Compound  Symmetry  Functional  Result
CuAuZnPbSe4  No. 82  HSE06 hybrid DFT  unit-cell volume (Z = 2) 406.7 Å³
Mg4LaY  No. 216  HSE06 hybrid DFT  cell volume V 654.9 Å³; number of atoms in the cell 24
ZnCdAs4  F222  PBE+D3(BJ)  unit cell volume 546.7 Å³; number of atoms in the cell 24
CaFeGe2O6  C2/c  r2SCAN meta-GGA  cell volume (Z = 4) 482.7 Å³